Computed values

DFT-HSE06 run on triclinic ordered Sc₀.₈In₀.₁Ga₀.₁N (P1̄) finished: computed band-gap energy = 1.64 eV
DFT-r2SCAN run on hexagonal niobium phosphide (NbP) (P6̄m2) finished: atomic volume = 16.0 Å3/atom
r²SCAN+rVV10 run on orthorhombic Bi₂SnK₂ (Ibam) finished: computed min. direct gap = 0.42 eV
DFT-r2SCAN run on B1 gadolinium arsenide finished: shear modulus = 55 GPa, tensile modulus = 133 GPa
PET-MAD-S 1.6 (machine-learned potential) run on cubic WMgBa₂S₆ (Fm3̄m) finished: atomic volume = 23.1 Å3/atom
r²SCAN+rVV10 run on triclinic ZrCuTe₂Cl₆ (P1̄) finished: formation enthalpy = -1.29 eV/atom
DFT-r2SCAN run on cubic Ca₃Li (Pm3̄m) finished: computed band-gap energy = 0.00 eV
r²SCAN+rVV10 run on monoclinic Pt₃Ba₂O₈ (C2/m) finished: computed band-gap energy = 1.16 eV
DFT-PBE run on rammelsbergite (NiAs2) (Pnnm) finished: crystallographic density D_x = 6.92 g/cm3, signed distance to the hull of all other phases (positive above) = -36 meV atom⁻¹, cohesive energy per atom = 3.82 eV/atom, total density of states (TDOS) at E_F = 0.46 per eV per atom [measured: density = 7.09 g/cm³ (marcasite, 298 K)]
r²SCAN+D4 run on CuCl2 (P21/c) finished: crystallographic density D_x = 3.80 g/cm3 [measured: CuCl2 (C2/m): density = 3.386 g/cm³]
Boltzmann equation in r²SCAN run on hexagonal NaBC (P6₃/mmc) finished: orientation-averaged phonon thermal conductivity at 300 K from r²SCAN Boltzmann transport calculations = 85.43 W/m·K, phonon thermal conductivity for 50 nm grains at 300 K calculated with r2SCAN = 41.6 W/m·K
DFT-r2SCAN run on orthorhombic AgXeF₄ (Pmna) finished: maximum atomic magnetic moment μ_max = 0.43 μ_B, spontaneous magnetization = 0.00 T, energy gain of the FM state over the most stable alternative spin configuration = -67 meV per magnetic atom
r²SCAN+rVV10 run on β-silver sulfide bromide finished: crystallographic density D_x = 6.39 g/cm3, signed distance to the hull of all other phases (positive above) = 74 meV atom⁻¹, cohesive energy per atom = 2.98 eV/atom
DFT-r2SCAN run on LaEuY3N5 (R3m) finished: crystallographic density D_x = 6.65 g/cm3, signed distance to the hull of all other phases (positive above) = 34 meV atom⁻¹, cohesive energy per atom = 5.91 eV/atom, total density of states (TDOS) at E_F = 0.31 per eV per atom
r²SCAN+rVV10 run on monoclinic Al₃SbSe₄ (P2₁/m) finished: formation enthalpy = -0.80 eV/atom
r²SCAN+D4 run on orthorhombic GaHgAgSe₃ (C222₁) finished: crystallographic density D_x = 6.67 g/cm3